DFT results

When amorphous In$_{0.74}$Si$_{0.18}$Sn$_{0.08}$O$_{1.63}$ is calculated with r2SCAN+rVV10 (remark: a learned potential made the glass; this method failed its lab check; its conductivities tend to be low), the Allen-Feldman thermal conductivity at 100 K is 0.410 W m-1 K-1, the Allen-Feldman thermal conductivity at 150 K is 0.530 W m-1 K-1, the Allen-Feldman thermal conductivity at 200 K is 0.611 W m-1 K-1, the Allen-Feldman thermal conductivity at 250 K is 0.666 W m-1 K-1, the Allen-Feldman thermal conductivity at 400 K is 0.752 W m-1 K-1 and the Allen-Feldman thermal conductivity at 500 K is 0.777 W m-1 K-1.

We ran r²SCAN on Ga$_{3}$PSe$_{3}$ (space group Pmn2$_{1}$) and found that its α$_{e}$ is 0.355, its electron polaron binding energy is 10 meV, its polaronic electron mass is 0.17 m_e, its Fröhlich α (holes) is 0.960, its hole polaron binding energy is 29 meV and its polaron-renormalized hole effective mass is 1.2 m_e.

When C$_{13}$H$_{15}$NO$_{6}$ (space group P$\bar{1}$) is calculated with r2SCAN+rVV10, the electron effective mass along the a axis is 6.4 m_e.

We ran r²SCAN on Zr$_{11}$Co$_{4}$Zn$_{9}$ (space group Cmmm) and found that its formation energy per atom is -0.33 eV per atom.